DFT results

According to DFT (PBEsol), trigonal Ca2GeS3 in #164 (remark: doubtful) has a lowest optical phonon at the zone centre (negative if imaginary) of 44.46 cm⁻¹.
At the r2SCAN meta-GGA level, a-Hf0.67La0.23Ba0.1O1.78 (remark: a learned potential made the glass) shows a static dielectric constant of 18.861.
According to DFT (PBEsol), Ti4O5 in I4/m has a formation energy of -2.85 eV/atom.
According to DFT (PBEsol), tetragonal GePb4Te5 in #79 has a mean electron effective mass of 0.20 m_e.
At the r2SCAN meta-GGA level, Al5O3(PO4)3 in C2 (remark: without LO-TO splitting) shows a highest zone-center phonon frequency of 1233 cm-1.
At the r2SCAN meta-GGA level, monoclinic NaTlN (sodium thallium nitride) in #12 shows a unscreened plasma energy of free electrons of 4.05 eV, a least unscreened plasma energy over polarisations of 2.44 eV, a lowest plasmon of 7.61 eV, a plasmonic quality −ε1/ε2 at 633 nm of 0.75 and a sunlight absorbed by an opaque piece of 37 %.
At the r2SCAN meta-GGA level, BaAg2SiSeS3 in P1 (remark: signs depend on the cell's orientation) shows a piezoelectric stress coefficient (e11) of 0.16 C/m², a piezoelectric stress coefficient (e12) of -0.03 C/m², a piezoelectric stress coefficient (e13) of 0.12 C/m², a piezoelectric stress coefficient (e14) of 0.04 C/m², a piezoelectric stress coefficient (e15) of 0.01 C/m² and a piezoelectric stress coefficient (e16) of 0.01 C/m².
According to r2SCAN meta-GGA, monoclinic Cu2WO4 (copper tungsten oxide) in #15 has an energy above competing phases of 30 meV/atom.
At the EAM (force field) level, Ti3Al in P63/mmc (+5.4% shear strain between [1-100] and [0001]) shows an energy relative to the unstrained cell of 3.930 meV/atom and a shear stress of 1.267 GPa.
According to DFT (PBEsol), rhombohedral Au3SSe3V in #160 has a lowest optical phonon at the zone centre (negative if imaginary) of 31.61 cm⁻¹.
At the r2SCAN+U level, TmCoO3 in Pnma (at 300 K) shows a frequency below which heat is carried (50%) of 70 cm-1 and a frequency below which heat is carried (90%) of 259 cm-1.
At the r2SCAN+rVV10 level, InRuF6 in C2/m shows an elastic constant (C46) of 5.7 GPa.
At the DFT-LDA level, Pt5Cu in Cmmm shows a density of states within about 0.2 eV of the Fermi level of 1.033 states/eV per atom.
According to r2SCAN+rVV10, the (010) face of orthorhombic RbKPdP2 (rubidium potassium palladium phosphide) in #63 has a surface ionization energy of 1.43 eV.
According to r2SCAN with HSE06 band edges, C49-TiSi2 on a cadmium selenide (0001) substrate (remark: this method failed a lab check: a barrier's change between two contacts on one III–V crystal; this method failed a lab check: a barrier's change between two nitrides or other such compounds on Si or Ge) has an electron barrier of -0.09 eV and a hole barrier of 1.51 eV.
At the r2SCAN+rVV10 level, orthorhombic BaSrMgS3 (barium strontium magnesium sulfide) in #62 shows a bulk modulus of 50 GPa.
At the r2SCAN meta-GGA level, monoclinic intermetallic Co6Ir in #12 shows a density of 11.25 g/cm³, a cohesive energy of 5.05 eV/atom and a states at Fermi level of 0.70 per eV per atom.
At the r2SCAN+rVV10 level, cubic Cl7Fr2P in #225 shows a mean Bader charge (Fr) of 0.90 e, a mean Bader charge (P) of 1.80 e and a mean Bader charge (Cl) of -0.52 e.
At the r2SCAN+U level, monoclinic CaFeTaO5 (calcium iron tantalum oxide) in #15 shows a formation energy of -2.84 eV/atom.
According to r2SCAN meta-GGA, tetragonal intermetallic CaPd5Bi2 in #139 has a permittivity at 633 nm (ε1) of -8.3 and a permittivity at 633 nm (ε2) of 23.
According to r2SCAN meta-GGA, tetragonal intermetallic Sr3Sn4Bi in #140 has a mean Bader charge (Sr) of 1.37 e, a mean Bader charge (Sn) of -0.65 e and a mean Bader charge (Bi) of -1.52 e.
At the HSE06 hybrid DFT level, TaWSe4 in Pm shows a calculated least direct gap of 0.68 eV.
According to r2SCAN meta-GGA, rhombohedral intermetallic Ni2IrPt in #166 has a largest spin moment within a sphere of 0.84 μB.
According to r2SCAN meta-GGA, cubic intermetallic LiTaIrAl in #216 (external pressure of 12 GPa) has a volume of 13.6 Å³/atom.